Within r2SCAN meta-GGA, MnCoB [Cmcm] is found to have a magnetic moment of 1.48 μB per atom.